At the DFT (PBE) level, Ta2CrMoP4 (space group Pm) (remark: doubtful) shows a volume of the conventional unit cell (Z = 1) of 119.5 Å³ and a volume per atom of 14.93 Å³. At the hybrid DFT (HSE06) level, Nb3Ru6InGa2 (space group Immm) shows a conventional cell volume (24 atoms) of 356.6 Å³. According to DFT (r2SCAN), Mg4ZnCd3Te8 (space group C2) has a volume of the conventional unit cell of 1075 Å³ and a number of formula units Z of 2. At the DFT (r2SCAN) level, Co3Ni (space group P6_3/mmc) shows a cell volume (8 atoms) of 84.64 Å³ and a volume per atom of 10.58 Å³. At the PET-MAD-S 1.6 (machine-learned potential) level, Hf2Pt2GeSn (space group R3m) shows a volume of the unit cell (hexagonal axes) of 363.7 Å³ and a number of formula units Z of 3. According to DFT (PBEsol), Bi5Sb3Se12 (space group Pm) has a cell volume (20 atoms) of 541.8 Å³. According to hybrid DFT (HSE06), La3AcO4Cl4 (space group Pmm2) has a cell volume of 240.8 Å³ and a number of atoms in the cell of 12. According to SevenNet-0 (machine-learned potential), TaNbV2O10 (space group P4) has a volume of the conventional unit cell (14 atoms) of 196.0 Å³ and a volume per atom of 14.00 Å³. At the DFT (r2SCAN) level, BaMn2N2 (space group I4/mmm) shows a conventional cell volume of 145.5 Å³, a number of formula units Z of 2 and a volume per atom of 14.55 Å³. According to DFT (PBEsol), Li2ZnSnSe4 (space group Pc) has a cell volume V (Z = 2) of 390.2 Å³ and a volume per atom of 24.39 Å³. According to DFT (PBEsol), anti-CdI2-type dititanium oxide (space group P-3m1) has a volume of the conventional unit cell of 35.71 Å³ and a number of formula units Z of 1. At the MACE-MPA-0+D3(BJ) (machine-learned potential) level, hexagonal BaBr2 (space group P-62m) shows a unit cell volume (9 atoms) of 302.4 Å³. According to Stillinger-Weber (force field), Zn3S2Te (space group R3m) has a unit-cell volume (hexagonal axes, 18 atoms) of 412.0 Å³ and a volume per atom of 22.89 Å³. At the PBE+D3(BJ) level, InS (space group R3m) shows a cell volume V (hexagonal axes) of 314.2 Å³ and a number of formula units Z of 6. According to vdW-DF3-opt2, Sn2ZrS4Te2 (space group P-3m1) has a unit cell volume of 229.9 Å³ and a number of atoms in the cell of 9. According to PBEsol+D3(BJ), Ga4PBi3 (space group P-43m) has a cell volume V of 220.2 Å³, a number of formula units Z of 1 and a volume per atom of 27.53 Å³. According to DFT (r2SCAN), Ir2AgZn3 (space group Cmmm) has a cell volume V of 168.4 Å³, a number of formula units Z of 2 and a volume per atom of 14.03 Å³. According to hybrid DFT (HSE06), Ba2SrTeO6 (space group C2/m) has a unit cell volume of 316.6 Å³ and a number of atoms in the cell of 20. At the DFT (r2SCAN) level, ThCoC2 (space group Amm2) shows a volume of the conventional unit cell of 105.0 Å³ and a number of formula units Z of 2. According to DFT (LDA), Bi3O4Cl (space group C2/c) has a volume of the conventional unit cell of 530.6 Å³ and a number of formula units Z of 4. According to HSE06+D3, KMg2BiTe (space group Pnma) has a volume of the conventional unit cell of 627.8 Å³ and a number of atoms in the cell of 20. At the PET-OMAD-S (machine-learned potential) level, CuHgGaTe3 (space group Cm) shows a volume of the unit cell (Z = 2) of 351.5 Å³. At the DFT (r2SCAN) level, La2AuTl (space group Amm2) shows a cell volume V of 243.1 Å³ and a number of formula units Z of 2. At the RPBE level, zinc germanium nitride (ZnGeN2) (space group R-3m) shows a volume of the unit cell (hexagonal axes) of 121.8 Å³, a number of atoms in the cell of 12 and a volume per atom of 10.15 Å³.